compound, symmetry, theory, remark, result
ZnHg₄Se₂Te₃, No. 119, PET-MAD-S 1.6 (machine-learned potential), -, unit cell volume 634.6 Å³; number of atoms in the cell 20
Li₂MgCdHfO₅, No. 1, r2SCAN, -, unit cell volume 312.9 Å³; number of atoms in the cell 30
CoB, No. 62, r2SCAN, -, cell volume V (Z = 4) 60.43 Å³; volume per atom 7.554 Å³
FeNi₃ZnAl₃, No. 99, PBE, -, unit-cell volume (Z = 1) 96.06 Å³
BaLi₄Sb₂, No. 166, PBEsol, -, "unit cell volume (hexagonal axes, Z = 3) 503.2 Å³"
CaSb, P63/mmc, TM, -, unit cell volume (Z = 2) 126.8 Å³
AuAlTeSe, No. 25, PBE+D3(BJ), -, cell volume (Z = 1) 94.83 Å³
IrCoSi₂, No. 31, optB88-vdW, -, conventional cell volume 106.1 Å³; number of atoms in the cell 8; volume per atom 13.26 Å³
LiBiSe, No. 11, PET-OMAD-S+D3(BJ) (machine-learned potential), -, unit cell volume (Z = 2) 142.9 Å³
SiGe₇N₁₆, No. 148, r2SCAN, -, unit-cell volume (hexagonal axes) 603.9 Å³; number of formula units Z 3; volume per atom 8.388 Å³
Rb₂TaNbO₆, No. 25, SevenNet-l3i5 (machine-learned potential), -, volume of the conventional unit cell 141.0 Å³; number of formula units Z 1
Rh₂As₂SeS, No. 4, r2SCAN, -, volume of the conventional unit cell 204.6 Å³; number of formula units Z 2
AgAuTl₂Te₈, No. 2, HISS, -, unit cell volume (Z = 1) 383.7 Å³; volume per atom 31.97 Å³
CuAu-ordered Ga₂AsP, -, MACE-MPA-0 (machine-learned potential), -, cell volume 88.81 Å³; number of formula units Z 1
Ga₂AlN₃, No. 156, LDA, -, conventional cell volume 133.3 Å³; number of atoms in the cell 12
CaInSn₄, No. 12, r2SCAN, doubtful: it relaxed to a cell whose proportions differ from the given one's by over 8%, volume of the unit cell 335.8 Å³; number of formula units Z 2
SnGeSSe, No. 6, rev-vdW-DF2, -, volume of the unit cell 192.6 Å³; number of atoms in the cell 8
Y7Pt2Bi2, Imm2, r2SCAN, -, unit cell volume (22 atoms) 620.8 Å³
ZrNbRu, No. 107, r2SCAN, -, cell volume (Z = 2) 106.4 Å³
NaRhO2, Fd-3m, PET-MAD-S 1.6 (machine-learned potential), -, conventional cell volume 679.7 Å³; number of atoms in the cell 64; volume per atom 10.62 Å³
Zr₂FeGe, No. 11, r2SCAN, -, conventional cell volume 145.9 Å³; number of atoms in the cell 8; volume per atom 18.24 Å³
VMn₃Se₆, No. 148, PBEsol, -, "volume of the conventional unit cell (hexagonal axes, 30 atoms) 534.6 Å³"
Ni₂GaGe₃, No. 115, r2SCAN, -, cell volume (6 atoms) 90.12 Å³
CrMnPGe, P3m1, PET-OMat-S (machine-learned potential), not the ground state, volume of the conventional unit cell (Z = 1) 51.99 Å³; volume per atom 13.00 Å³
CsTaF6, F-43m, r2SCAN, -, conventional cell volume 791.4 Å³; number of atoms in the cell 32
rock-salt ZrN, Fm-3m, HSE06, -, volume of the conventional unit cell (8 atoms) 94.96 Å³
AmSiF₇, No. 4, r2SCAN, -, volume of the unit cell 237.6 Å³; number of atoms in the cell 18
BaSr₂SnC, No. 123, LDA, -, unit cell volume (5 atoms) 147.1 Å³
RuPdSi, No. 216, r2SCAN, -, cell volume V 178.0 Å³; number of atoms in the cell 12
HfPt₅Al₄, No. 123, r2SCAN, -, unit-cell volume (10 atoms) 151.1 Å³
TiWTe₈, No. 89, PBEsol, -, cell volume 277.5 Å³; number of formula units Z 1; volume per atom 27.75 Å³
K2TlCu2Cl6, P-1, r2SCAN+rVV10, -, conventional cell volume 598.6 Å³; number of formula units Z 2